Simulation summary

| formula | symmetry | functional | remark | largest site-resolved magnetic moment [μ_B] | saturation magnetization [T] | energy gain of the FM state over the most stable alternative spin configuration [meV per magnetic atom] |
|---|---|---|---|---|---|---|
| Li$_8$Mn$_3$Ti$_4$O$_{15}$ | #36 | r²SCAN+U | - | 3.83 | 0.00 | -253 |
| Cu$_4$ZnMn$_2$O$_8$Te | #12 | r²SCAN+U | - | 4.17 | 0.00 | -11 |
| CaGeO4 | P212121 | DFT-r2SCAN | the magnetic order is undecided | 0.33 | 0.00 | 0.0 |
| Gd2Si2O7 | P21/c | DFT-r2SCAN | the magnetic order is undecided | 6.88 | 0.00 | -1 |